Computed values

hexagonal La3Mg3IrPt2 (#189) was studied in r2SCAN, where its resistivity times mean free path along worst axis equals 25.2 ×10⁻¹⁶ Ω m².

Within r2SCAN, hexagonal TbPdSb (#194) is found to have a resistivity times mean free path along worst axis of 87.9 ×10⁻¹⁶ Ω m².

orthorhombic Hf2AgAu (#51) was studied in r2SCAN, where its resistivity times mean free path along worst axis equals 25.5 ×10⁻¹⁶ Ω m².

rhombohedral BaPd2Si (#166) was studied in r2SCAN, where its resistivity times mean free path along worst axis equals 86.5 ×10⁻¹⁶ Ω m².

Within r2SCAN, orthorhombic MnAl5 (#51) is found to have a resistivity times mean free path along worst axis of 34.2 ×10⁻¹⁶ Ω m².

orthorhombic Y2PtAu3 (#25) was studied in r2SCAN, where its resistivity times mean free path along worst axis equals 19.3 ×10⁻¹⁶ Ω m².

hexagonal Ti9W4Co (#194) was studied in r2SCAN, where its resistivity times mean free path along worst axis equals 33.4 ×10⁻¹⁶ Ω m².

Within r2SCAN, tetragonal CrRuGa (#107) is found to have a resistivity times mean free path along worst axis of 22.4 ×10⁻¹⁶ Ω m².

tetragonal LaY5Mg4 (#123) was studied in r2SCAN, where its resistivity times mean free path along worst axis equals 28.8 ×10⁻¹⁶ Ω m² and its spin polarisation of current equals 2 %.

monoclinic Sc2CoAs (#11) was studied in r2SCAN, where its resistivity times mean free path along worst axis equals 313 ×10⁻¹⁶ Ω m².

TaFe2B (Cmcm) was studied in r2SCAN, where its resistivity times mean free path along worst axis equals 57.9 ×10⁻¹⁶ Ω m².

monoclinic Tl2CeU2S6 (#12) was studied in r2SCAN+rVV10, where its resistivity times mean free path along worst axis equals 957 ×10⁻¹⁶ Ω m² and its spin polarisation of current equals 100 %.

Within r2SCAN, MgPt4 (I4/m) is found to have a resistivity times mean free path along worst axis of 15.3 ×10⁻¹⁶ Ω m² and a spin polarisation of current of 7 %.

Within r2SCAN, CeCr2IO8 (Cmmm) is found to have a resistivity times mean free path along worst axis of 597 ×10⁻¹⁶ Ω m².

Within r2SCAN, Sc4AsS3 (Cmmm) is found to have a resistivity times mean free path along worst axis of 13.3 ×10⁻¹⁶ Ω m².

tetragonal Mg7Ag (#139) was studied in r2SCAN, where its resistivity times mean free path along worst axis equals 9.68 ×10⁻¹⁶ Ω m².